Simulation summary

At the r2SCAN level, Ba5(AsO4)3F (P63/m) shows a volume of the unit cell (Z = 2) of 744.2 Å³. At the PBEsol level, chalcopyrite InLiSe2 shows a volume of the unit cell of 414.7 Å³ and a number of formula units Z of 4. At the r2SCAN+U level, Cr4OF11 (P1) shows a volume of the unit cell of 183.7 Å³ and a number of formula units Z of 1. At the r2SCAN+rVV10 level, CsInP2S7 (C2) shows a volume of the unit cell (Z = 2) of 571.6 Å³.